## Sr<sub>4</sub>Y<sub>2</sub>(Se<sub>2</sub>)(P<sub>2</sub>Se<sub>6</sub>)Se<sub>4</sub> in P-1
DFT (r2SCAN) results
unit cell volume (Z = 2): 1246 Å³